Computed values

tetragonal AgSn₂Sb (space group P4/mmm, No. 123) / BEEF-vdW / conventional cell volume (4 atoms): 113.9 Å³
tetragonal Rb₂NaAgH₄ (space group I4̄, No. 82) / r2SCAN meta-GGA / conventional cell volume (16 atoms): 307.7 Å³
cubic Rb₄AgZn₃F₁₂ (space group Im3̄m, No. 229) / r2SCAN meta-GGA / conventional cell volume: 582.0 Å³ / number of atoms in the cell: 40 / volume per atom: 14.55 Å³
monoclinic MnFe₄Ni₃ (space group C2, No. 5) / DFT (PBEsol) (remark: doubtful) / conventional cell volume: 171.1 Å³ / number of formula units Z: 2 / volume per atom: 10.70 Å³
monoclinic thallium gallium diselenide (space group C2/c, No. 15) / DFT (PBEsol) / conventional cell volume: 1761 Å³ / number of atoms in the cell: 64
bcc potassium metal / DFT-LDA / conventional cell volume: 134.2 Å³ / number of atoms in the cell: 2
tetragonal Ta₂VIr (space group P4₂/mmc, No. 131) / r2SCAN meta-GGA / conventional cell volume (Z = 2): 127.6 Å³
NiInSn2 (space group Cmce) / r2SCAN meta-GGA / conventional cell volume: 670.4 Å³ / number of formula units Z: 8
Zr2TiZn (space group P4/mmm) / r2SCAN meta-GGA / conventional cell volume (4 atoms): 76.64 Å³
zinc-blende gallium(III) arsenide / GFN1-xTB (tight binding) / conventional cell volume: 192.8 Å³ / number of atoms in the cell: 8 / volume per atom: 24.10 Å³
tetragonal MnFeCoGe (space group P4₂/mmc, No. 131) / revTPSS / conventional cell volume (Z = 2): 89.28 Å³
hexagonal Ti₄SbN₂S (space group P6̄m2, No. 187) / BEEF-vdW / conventional cell volume: 108.0 Å³ / number of formula units Z: 1
tetragonal RuCo₂PdNi₄ (space group P4̄m2, No. 115) / DFT (PBEsol) / conventional cell volume: 90.42 Å³ / number of formula units Z: 1
monoclinic AlGaP₂ (space group Cm, No. 8) / WC / conventional cell volume: 494.5 Å³ / number of formula units Z: 6
tetragonal Ca₂CoPtN (space group P4/mmm, No. 123) / HSE06 hybrid DFT / conventional cell volume: 86.85 Å³ / number of formula units Z: 1
triclinic La₂₇RhPt₁₇ (space group P1, No. 1) / r2SCAN meta-GGA / conventional cell volume (45 atoms): 1255 Å³ / volume per atom: 27.89 Å³
Cd2ZnSTe2 (space group Imm2) / Stillinger-Weber (force field) / conventional cell volume (12 atoms): 345.2 Å³ / volume per atom: 28.76 Å³
tetragonal Ca₄Mg₄SiGe₃ (space group I4mm, No. 107) / HSE06 hybrid DFT / conventional cell volume: 568.6 Å³ / number of formula units Z: 2
trigonal Zn₂SSe (space group P3m1, No. 156) / DFT (PBE) / conventional cell volume: 88.03 Å³ / number of formula units Z: 1
tetragonal Sn₂C (space group I4₁/amd, No. 141) / PBE+D3(BJ) / conventional cell volume (Z = 4): 220.6 Å³
H4NF (space group P63mc) / r²SCAN+D4 / conventional cell volume (12 atoms): 120.7 Å³ / volume per atom: 10.06 Å³
monoclinic SnTiO₃ (space group P2₁/m, No. 11) / r2SCAN meta-GGA / conventional cell volume: 144.7 Å³ / number of atoms in the cell: 10
trigonal magnesium orthosilicate (Mg₂SiO₄) (space group P3̄m1, No. 164) / DFT-LDA / conventional cell volume: 141.6 Å³ / number of formula units Z: 2
hexagonal Pd₃Cd (space group P6₃/mmc, No. 194) / DFT (PBEsol) / conventional cell volume: 124.1 Å³ / number of formula units Z: 2 / volume per atom: 15.51 Å³